[r2SCAN+rVV10] amorphous In42Zn33Sn25 oxide (remark: a learned potential made the glass): Cahill-Pohl minimum thermal conductivity at 300 K = 0.92 W m⁻¹ K⁻¹, high-T Cahill-Watson-Pohl minimum thermal conductivity = 1.0 W m⁻¹ K⁻¹, longitudinal speed of sound = 5.08 km/s, shear wave velocity = 2.50 km/s
[DFT-r2SCAN] cubic HoMn₂ intermetallic (No. 227) (remark: 4f moments left out): logarithmic volume derivative of the magnetic moment = 0.69, modulus of hydrostatic compression = 57.1 GPa
[DFT-r2SCAN] tetragonal Hf₃MnCo₂ intermetallic (No. 123): shear elastic modulus = 78.9 GPa, modulus of elasticity = 203 GPa, ν = 0.29, crystallographic density Dx = 12.5 g/cm³, modulus of hydrostatic compression = 158 GPa, universal anisotropy = 0.19
[DFT-r2SCAN] Sr2PdPt4Ge3 (P-4m2): elastic constant C11 = 146 GPa, elastic constant C12 = 73.6 GPa, elastic constant C13 = 118 GPa, elastic constant C33 = 157 GPa, elastic constant C44 = 23.2 GPa, elastic constant C66 = 5.8 GPa
[r2SCAN with HSE06 band edges] LaIr5 on Ge(111) (remark: this method failed its lab check): electron injection barrier = 0.64 eV, hole injection barrier = 0.01 eV
[r2SCAN+U] triclinic TiTcO₄ (titanium technetium oxide) (No. 1): highest magnetic moment on any atom = 1.63 μB, spontaneous magnetization = 0.00 T, energy gain of the FM state over the most stable alternative spin configuration = -102 meV per magnetic atom
[DFT-r2SCAN] monoclinic NaCr₅Se₈ (sodium chromium selenide) (No. 12): electron effective mass me* along the b direction = 1.2 m0, effective mass mn* for electrons 29° away from [101] = 1.6 m0, effective mass mn* for electrons 12° away from [10−1] = 2.6 m0
[rVV10] trigonal HfTiPtSe₆ (hafnium titanium platinum selenide) (No. 156): lowest q = 0 optical phonon frequency ν_opt (minus sign if imaginary) = 20.43 cm^-1
[DFT-PBEsol] B7As2Sb5 (R3m): bulk modulus = 112 GPa
[DFT-HSE06] cubic Y₂O₃ (No. 206), F–Ca defect pair (F_O–Ca_Y): transition level ε(+1/0) measured from the VBM = 0.36 eV, transition level ε(+1/0) measured down from the CBM = 5.30 eV
[WC] tetragonal CaAuAl intermetallic (No. 129), (100) slab, 19.3 Å slab: average DOS within approximately ±0.2 eV of the Fermi level = 0.516 states/eV per atom
[DFT-r2SCAN] tetragonal Hf₅RhSb₂ (hafnium rhodium antimonide) (No. 140), 121Sb nuclear gamma resonance (NGR) spectrum: Sb isomer shift relative to InSb = 2.32 mm/s, Sb quadrupole coupling constant = -6.61 mm/s, Vzz(Sb) = 15.1 ×10²¹ V/m², Sb quadrupolar asymmetry parameter ηQ = 0.62
[DFT-PBEsol] tetragonal HfAg intermetallic (No. 129): E_f = -0.15 eV/atom
[DFT-HSE06] zinc-blende GaP (No. 216), Te–Te defect pair (Te_P–Te_P) (remark: the host may rearrange around Te_P–Te_P(0)): association energy for EF at the CBM (positive = bound) = 0.26 eV, association energy for neutral pair from neutral constituents (positive = bound) = 0.26 eV
[PBEsol with spin–orbit coupling] Ta4C3 (R3m): unscreened plasma energy ħω_pl = 2.0 eV, root-mean-square Fermi velocity = 0.30 ×10⁶ m/s, logarithmic average phonon frequency ω_log = 24 meV, ħω̄_2 = 43 meV, Eliashberg function moment 2∫ω α²F(ω) dω = 430 meV², median phonon energy weighted by α²F(ω)/ω = 19 meV
[r2SCAN with spin–orbit coupling] trigonal SrCaMg₂Sn₂ intermetallic (No. 156) (remark: The undoped crystal's own electrons and holes change the coefficient by 10 μV/K or more up to 10²⁰ per cm³ at 300 K, up to 10²⁰ at 600 K and up to 10²⁰ at 900 K, and the second set's often at heavier doping and lower temperature too. Those values, of which some even have their sign reversed, hang on the overlap, and on giving electrons and holes the same relaxation time. r2SCAN can close a real gap. HSE06 gives these bands no gap): intrinsic Seebeck coefficient at 300 K = -26 μV K⁻¹, intrinsic Seebeck coefficient at 600 K = -42 μV K⁻¹, intrinsic Seebeck coefficient at 900 K = -50 μV K⁻¹